Computed values

DFT (r2SCAN) run on Hf2Ni2Rh4C (I4/mmm) finished: Hf 5d PDOS at EF (states/eV/Hf atom) = 0.004, Ni 3d PDOS at EF (states/eV/Ni atom) = 0.010, Rh 4d PDOS at EF (states/eV/Rh atom) = 0.030, C 2p PDOS at EF (states/eV/C atom) = 0.016